Simulation summary

Crystal & Symmetry & Method & Volume of the conventional unit cell [Å³] & Number of atoms in the cell & Volume per atom [Å³] \\
\hline
Pt6Ni5Al & C2/m, No. 12 & PET-OMat-S (machine-learned potential) & 323.4 & 24 & 13.47 \\